Simulation summary

Within r²SCAN, La4N2Se3 (C2/c, monoclinic) is found to have a net moment of 0.00 μB/formula unit.